tetragonal KIr2Sb2 (I4/mmm) / r2SCAN / cell volume V: 253.6 Å³ / number of formula units Z: 2 / volume per atom: 25.36 Å³
hexagonal ErZr2V3B5 (P6_3/mmc) / PBE / unit cell volume: 311.3 Å³ / number of atoms in the cell: 22
rhombohedral Pb4SnS4Te (R3m) / PBEsol / unit cell volume (hexagonal axes, Z = 3): 800.4 Å³ / volume per atom: 26.68 Å³
tetragonal RePt3 (I4/mmm) / optB86b-vdW / conventional cell volume: 120.5 Å³ / number of formula units Z: 2
cubic Co (I-43m) / r2SCAN / unit cell volume (58 atoms): 629.9 Å³ / volume per atom: 10.86 Å³
B2 NiAl (Pm-3m) / WC / unit cell volume (Z = 1): 23.71 Å³ / volume per atom: 11.86 Å³
hexagonal RhCo (P6_3/mmc) / PBEsol / cell volume V: 48.95 Å³ / number of atoms in the cell: 4
tetragonal Th4N4BrCl3 (I4mm) / PBEsol / unit cell volume (24 atoms): 461.1 Å³
monoclinic V3O7 (C2/c) / r²SCAN+U / unit cell volume (120 atoms): 1469 Å³
monoclinic Zn3HfPN5 (P2_1) / r²SCAN+rVV10 / unit-cell volume: 228.6 Å³ / number of atoms in the cell: 20
CsTa3TeSe3S2 (Amm2) / r2SCAN / unit-cell volume (Z = 4): 1156 Å³
tetragonal TaNbN2 (P4/mmm) / LDA / volume of the conventional unit cell: 40.88 Å³ / number of formula units Z: 1 / volume per atom: 10.22 Å³
La4Mn3FeSi4 (Pmm2) / PET-OMat-S (machine-learned potential) / unit cell volume: 249.7 Å³ / number of atoms in the cell: 12
Sr2MgNpO6 (P21/c) / r2SCAN / volume of the conventional unit cell (Z = 2): 272.0 Å³
orthorhombic MoCr2Ge6 (C222) / PBE / conventional cell volume: 261.7 Å³ / number of formula units Z: 2
trigonal Nb2CF2 (P-3m1) / r2SCAN / cell volume (5 atoms): 63.20 Å³
orthorhombic MoFeB (Fmmm) / PBE / unit cell volume: 260.5 Å³ / number of formula units Z: 8
Zr4CN (I41md) / r2SCAN / conventional cell volume (Z = 4): 399.6 Å³ / volume per atom: 16.65 Å³
tetragonal NiRh3Al4 (P4/mmm) / r2SCAN / unit cell volume (8 atoms): 102.9 Å³ / volume per atom: 12.86 Å³
MgCdS2 (P3m1) / PBEsol / volume of the unit cell: 94.65 Å³ / number of formula units Z: 1
rhombohedral SrAl2ZrO6 (R32) / PBE / unit-cell volume (hexagonal axes): 316.4 Å³ / number of formula units Z: 3
orthorhombic Mg4SSe2Te (Fmm2) / PBEsol / unit cell volume: 856.4 Å³ / number of atoms in the cell: 32
V4Mn3Ir (Pmmm) / r2SCAN / unit cell volume (8 atoms): 109.4 Å³ / volume per atom: 13.68 Å³
trigonal Zn2Al2S2Se3 (P-3m1) / SCAN+rVV10 / unit cell volume (9 atoms): 189.6 Å³ / volume per atom: 21.07 Å³